First-principles data

| formula | symmetry | system | theory | result |
|---|---|---|---|---|
| La6LuScO2 | Fm-3m | -0.5% biaxial strain in the (001) plane | HISS+SOC | electronic density of states near the Fermi level (within about 0.2 eV) 0.650 states/eV per atom; E_strained − E_unstrained 0.430 meV per atom; mean in-plane normal stress in the tension-positive convention -0.483 GPa |
| Cu4HfTe4 | I-42m | - | r2SCAN+rVV10 | root-mean-square displacement of Cu along one axis at 0 K 0.051 Å; root-mean-square displacement of Hf along one axis at 0 K 0.031 Å; root-mean-square displacement of Te along one axis at 0 K 0.038 Å |
| PdAgS4 | P2/c | - | r2SCAN | minimum distance between any two atoms 2.054 Å |
| DySnGe | Cmcm | - | r2SCAN | root-mean-square displacement of Dy along one axis at 298 K 0.079 Å; root-mean-square displacement of Sn along one axis at 298 K 0.093 Å; root-mean-square displacement of Ge along one axis at 298 K 0.091 Å |
| La2MgNi2Al3 | Cm | - | r2SCAN | elastic tensor component C46 -3.3 GPa |
| K2TlBiCl6 | R3 | - | r2SCAN+rVV10 shifted to the HSE06 gap | static refractive index n(0) 1.84; electronic contribution to the dielectric constant 3.40; n at 589 nm 1.91; long-wavelength refractive-index anisotropy 0.014; 589 nm birefringence 0.014; Abbe number V_d 17 |
| Cu2Co(AsO4)2 | P-1 | - | r2SCAN+U | formation energy relative to the convex hull 32 meV per atom; density 4.98 g/cm³ |
| Rb2PdAgF6 | I4/mmm | Ba substituting for Rb, 1 in 6 | PBEsol | electronic density of states near the Fermi level (within about 0.4 eV) 0.314 states/eV per atom |
| TiS2 | P63/mmc | - | r2SCAN+rVV10 | DOS effective mass m_d* of the conduction band 1.8 m_0; effective DOS N_c (T = 300 K) 5.9e+19 cm⁻³; CB1–CB2 separation 0.16 eV; hole effective mass 0.25 m_0; hole DOS effective mass 0.77 m_0; effective DOS N_v (T = 300 K) 1.7e+19 cm⁻³ |
| chalcopyrite MgSiP2 | - | - | PBEsol on HSE06 bands + spin-orbit coupling | mean mobility of electrons over crystal directions at 300 K 498.9 cm² V⁻¹ s⁻¹; electron mobility perpendicular to the c axis at 300 K 533.4 cm² V⁻¹ s⁻¹; electron mobility parallel to c at 300 K 430.2 cm² V⁻¹ s⁻¹; μ_p at 300 K (isotropic average) 261.1 cm² V⁻¹ s⁻¹; mobility of holes parallel to the basal plane at T = 300 K 216.9 cm² V⁻¹ s⁻¹; hole mobility along the c axis at 300 K 349.3 cm² V⁻¹ s⁻¹ |
| K3Cu2HgF9 | P-3m1 | - | r2SCAN | ΔH_f -2.28 eV per atom |
| La4CoZn3 | P4/mmm | - | r2SCAN | average Bader volume of La 25.0 Å^3; average Bader volume of Co 24.7 Å^3; average Bader volume of Zn 26.7 Å^3 |